{"compound": "CuBa2SbO6", "space_group": "#139", "method": "DFT-r2SCAN", "volumetric mass density [g/cm³]": 6.79}